Calculated properties

According to r2SCAN, ScCo2Al (space group Pmma) has a bulk resistivity times mean free path along the axis where the product is largest of 28.2 ×10⁻¹⁶ Ω m² and a degree of spin polarization of the current of 38 %. According to r²SCAN+DMFT at 600 K with a fixed double counting, paramagnetic, Zr2Fe3Ga (space group P63/mmc) has a calculated paramagnetic-phase band gap from dynamical mean-field theory of 0.0 eV and a maximum persistent local magnetic moment along one axis in the paramagnetic state (DMFT) of 1.07 μB. At the MACE-MPA-0 (machine-learned potential) level, half-Heusler TbNiBi shows a cell volume per atom of 22.9 Å^3/atom. According to r²SCAN+U, the rubidium strontium neptunium oxide Rb₂Sr₂NpO₆ (space group C2/m, no. 12) has an average net Bader charge per Rb atom of 0.84 e, an average net Bader charge per Sr atom of 1.58 e, an average net Bader charge per Np atom of 2.74 e and an average net Bader charge per O atom of -1.27 e. At the r²SCAN with HSE06 band edges level, a WC contact to SiGe (110) (remark: this method failed its lab check) shows an electron barrier height of 0.72 eV and a hole barrier height of 0.31 eV. At the r2SCAN level, intermetallic NbZn₂ (space group P6₃/mmc, no. 194) shows a L* of 78, a CIELAB a* of 0.00, a b* (CIELAB color) of 6 and a C*ab of 6. According to r2SCAN, Tm(SeO₃)F (space group P2₁/c, no. 14) (temperature: 600 K) has a cubic force at classical thermal amplitudes (% of harmonic) of 21, a four-phonon percentage of the total scattering rate of heat-carrying phonons of 13 and a percentage of lattice thermal conductivity from wave-like tunnelling of 27. At the r2SCAN level, the iron cobalt silicide Fe₃Co₃Si₂ (space group Pmmm, no. 47) shows a formation energy of -0.32 eV atom⁻¹. At the r2SCAN level, intermetallic ScZr₆In (space group P4/mmm, no. 123) shows a width of the energy range where the principal components of Re ε differ in sign of 0.00 eV and an avg. Im ε_inter for λ from 800 to 2500 nm of 51. According to r2SCAN, the silver scandium telluride AgScTe₂ (space group P6₃mc, no. 186) (temperature: 300) has a lattice contribution to the thermal conductivity at room temperature, maximized over direction (Boltzmann equation, r2SCAN functional) of 1.28 W/(m·K), a directionally averaged lattice thermal conductivity κl at room temperature for a monoisotopic composition (Peierls–Boltzmann equation, r2SCAN) of 1.16 W/(m·K), a four-phonon scattering rate of heat-carrying phonons normalized to their total rate at room temperature (Boltzmann equation, r2SCAN functional) of 20.2 %, a phonon mean free path at 50% cumulative lattice thermal conductivity at room temperature (BTE, r2SCAN) of 35.3 nm, an a-axis lattice thermal conductivity at room temperature (r2SCAN, phonon BTE) of 1.28 W/(m·K) and a κL along b at room temperature (r2SCAN, phonon BTE) of 1.28 W/(m·K). At the r²SCAN+rVV10 level, B2 RuSi shows a volumetric mass density of 8.72 g/cm³, an E_hull (compound itself excluded from the hull) of -74 meV/atom, a cohesive energy of the solid of 6.42 eV atom⁻¹ and a density of states at the Fermi energy of 0.12 per eV per atom. Experimentally, RuSi (Pm-3m) has a density of 8.5 g/cm³ (β, B2). According to HSE06, the thallium magnesium plutonium oxide TlMgPuO₆ (space group P4₂nm, no. 102) has a calculated smallest valence-to-conduction band separation at the same k-point of 2.32 eV. At the r²SCAN+rVV10 level, Cm2SiCl2 (space group P-3m1) shows a calculated smallest valence-to-conduction band separation at the same k-point of 0.20 eV. At the r²SCAN+rVV10 level, the rubidium cerium bismuth selenide Rb₃CeBi₂Se₆ (space group C2/m, no. 12) shows an effective electron mass in the a direction of 0.62 mₑ, an electron effective mass along b of 0.67 mₑ and an effective electron mass along c* of 11 mₑ. According to r2SCAN, Cu2CdSiSe2S2 (space group C2) has a n for E ∥ (θ = 63° from z, φ = 180° from x) of 2.722, a refractive index nb (E ∥ b) of 2.744 and a n for E ∥ (θ = 27° from z, φ = 0° from x) of 2.776. According to r2SCAN, Zr5VAu2 (space group P-4m2) has a net spin moment of 0.00 μB/atom.